DFT results

Q: What does r2SCAN give for Y5TaRu6 (Immm)?
A: The states at the Fermi level is 0.50 per eV per atom.

Task: estimate the r2SCAN result for Au$_{4}$CeSi$_{2}$ (Cmmm, No. 65).
Answer: states at the Fermi level 0.34 per eV per atom

Task: estimate the r2SCAN result for YPt3Ga6 (P21/m).
Answer: states at the Fermi level 0.31 per eV per atom

Task: estimate the r2SCAN result for Cu7Se2S2 (Cmmm).
Answer: states at the Fermi level 0.52 per eV per atom

Q: What does r2SCAN give for AgKPb$_{2}$ (Cmcm, No. 63)?
A: The states at the Fermi level is 0.24 per eV per atom.

Q: What does r2SCAN give for B$_{10}$Ca$_{2}$Pt (Pbam, No. 55)?
A: The states at the Fermi level is 0.043 per eV per atom.

Task: estimate the r2SCAN result for Co$_{2}$Nb$_{9}$S$_{6}$ (P$\bar{6}$2m, No. 189).
Answer: states at the Fermi level 0.35 per eV per atom

Task: estimate the r2SCAN result for Ag$_{2}$O$_{8}$Pd$_{3}$ (C2/m, No. 12).
Answer: states at the Fermi level 0.38 per eV per atom

Q: What does r2SCAN give for Au$_{5}$ClRb$_{8}$ (I$\bar{4}$, No. 82)?
A: The states at the Fermi level is 0.70 per eV per atom.

Task: estimate the r2SCAN+rVV10 result for Y2Ag3GeTe6 (C2/m).
Answer: states at the Fermi level 0.34 per eV per atom

Q: What does r2SCAN give for B$_{3}$ClLa$_{2}$ (P$\bar{6}$m2, No. 187)?
A: The states at the Fermi level is 0.42 per eV per atom.

Q: What does r2SCAN give for Al$_{2}$SmZn$_{2}$ (I4/mmm, No. 139)?
A: The states at the Fermi level is 0.26 per eV per atom.